Calculated properties

With PBEsol, we obtain for InB4P5 (Imm2) a bulk modulus B0 of 131 GPa. Calculations on BaSr2In2O6 (I4mm) with r2SCAN yield a minimum indium–oxygen bond distance d_min of 2.06 Å, a minimum strontium–oxygen bond distance d_min of 2.45 Å and a minimum barium–oxygen bond distance d_min of 2.47 Å.